Simulation summary

Crystal	Space group	System	Method	Remark	Result
monoclinic zirconium dioxide	-	Nb on the Zr site (Nb<sub>Zr</sub>)	r2SCAN with HSE06 band edges	-	emission width at 300 K (hole capture at charge 0) 0.62 eV
BaDy<sub>2</sub>PdO<sub>5</sub>	P4/mbm, tetragonal	N on the O site (N<sub>O</sub>), 8k position, fractional coordinates 0.36, 0.86, 0.26	r2SCAN with HSE06 band edges	-	emission width at 300 K (electron capture at charge 0) 0.51 eV
Sr<sub>2</sub>GaNbO<sub>6</sub>	I4/m, tetragonal	antisite Ga on the Sr sublattice (Ga<sub>Sr</sub>)	r2SCAN with HSE06 band edges	-	emission width at 300 K (hole capture at charge -1) 0.74 eV
tetragonal BaTiO3	P4mm	Cu on Ba's site	DFT-HSE06	By its imaginary polar vibration the perfect crystal would distort at 0 K, and these numbers are for the undistorted form	emission width at 300 K (electron capture at charge +1) 0.74 eV
Li<sub>5</sub>ReO<sub>6</sub>	C2/m, monoclinic	native O interstitial (O<sub>i</sub>)	r2SCAN with HSE06 band edges	-	emission width at 300 K (hole capture at charge 0) 0.73 eV
wurtzite AlN	P63mc	C on N's site	DFT-HSE06	-	emission width at 300 K (electron capture at charge 0) 0.66 eV
YAgMgF<sub>6</sub>	P4<sub>2</sub>nm, tetragonal	Zr on the Y site (Zr<sub>Y</sub>)	r2SCAN with HSE06 band edges	-	emission width at 300 K (hole capture at charge 0) 0.75 eV
DyPSe3S	P-1	Br on Se's site, site 2i at 0.43 0.26 0.38	r2SCAN+rVV10 with HSE06 band edges	-	emission width at 300 K (hole capture at charge 0) 0.44 eV
MgGa<sub>2</sub>SiN<sub>4</sub>	I-42m, tetragonal	antisite Mg on the Ga sublattice (Mg<sub>Ga</sub>)	r2SCAN with HSE06 band edges	further charges may be stable	emission width at 300 K (electron capture at charge 0) 0.52 eV
ScAlTeO<sub>6</sub>	P-31c, trigonal	Ce on the Sc site (Ce<sub>Sc</sub>)	r2SCAN with HSE06 band edges	-	emission width at 300 K (hole capture at charge 0) 0.65 eV
Sr2LaGaO5	Fmmm	O vacancy, site 8e at 0.25 0.25 0	r2SCAN with HSE06 band edges	further charges may be stable	emission width at 300 K (hole capture at charge +1) 0.58 eV
Si<sub>2</sub>ON<sub>2</sub> (disilicon dinitride oxide)	Cmc2<sub>1</sub>, orthorhombic	B on the Si site (B<sub>Si</sub>)	r2SCAN with HSE06 band edges	further charges may be stable	emission width at 300 K (electron capture at charge 0) 0.77 eV
Zr<sub>3</sub>N<sub>4</sub> (zirconium(IV) nitride)	Pnma, orthorhombic	native N interstitial (N<sub>i</sub>)	r2SCAN with HSE06 band edges	further charges may be stable	emission width at 300 K (electron capture at charge 0) 0.48 eV
CaMgGe2O6	C2/c	N on O's site, site 8f at 0.14 0.03 0.01	r2SCAN with HSE06 band edges	-	emission width at 300 K (electron capture at charge 0) 0.74 eV
K5AgO2S	P4/mmm	S vacancy	r2SCAN+rVV10 with HSE06 band edges	further charges may be stable	emission width at 300 K (electron capture at charge +2) 0.43 eV
InGa<sub>3</sub>N<sub>4</sub>	P3m1, trigonal	antisite N on the In sublattice (N<sub>In</sub>)	r2SCAN with HSE06 band edges	-	emission width at 300 K (hole capture at charge 0) 0.33 eV
reidite (zirconium orthosilicate)	-	Cl on the O site (Cl<sub>O</sub>)	r2SCAN with HSE06 band edges	further charges may be stable	emission width at 300 K (hole capture at charge 0) 0.61 eV
Tb<sub>3</sub>ONSe<sub>2</sub>	C2/m, monoclinic	Tb-site vacancy (V<sub>Tb</sub>), atomic position 4i: 0.19, 0, 0.68	r2SCAN with HSE06 band edges	-	emission width at 300 K (electron capture at charge -2) 0.47 eV
orthorhombic zinc tantalate	-	Mn on the Zn site (Mn<sub>Zn</sub>)	r2SCAN with HSE06 band edges	-	emission width at 300 K (electron capture at charge +2) 0.72 eV
columbite-type magnesium metavanadate	-	N on the O site (N<sub>O</sub>), Wyckoff position 8d at (0.25, 0.36, 0.4)	r2SCAN with HSE06 band edges	further charges may be stable	emission width at 300 K (hole capture at charge -1) 0.59 eV
BaNdGaO<sub>4</sub>	P2<sub>1</sub>2<sub>1</sub>2<sub>1</sub>, orthorhombic	Mg on the Ga site (Mg<sub>Ga</sub>)	r2SCAN with HSE06 band edges	-	emission width at 300 K (electron capture at charge 0) 0.69 eV
AgCuHgGeS4	I-4	V on Cu's site	r2SCAN with HSE06 band edges	further charges may be stable	emission width at 300 K (hole capture at charge +1) 0.32 eV
PbB<sub>4</sub>O<sub>7</sub> (lead tetraborate)	Pmn2<sub>1</sub>, orthorhombic	Cl on the O site (Cl<sub>O</sub>), 2a (0, 0.76, 0.39)	r2SCAN with HSE06 band edges	further charges may be stable	emission width at 300 K (hole capture at charge 0) 0.70 eV
BaHf<sub>2</sub>O<sub>5</sub>	C2/m, monoclinic	Al on the Hf site (Al<sub>Hf</sub>), atomic position 4i: 0.29, 0, 0.13	r2SCAN with HSE06 band edges	-	emission width at 300 K (electron capture at charge 0) 0.81 eV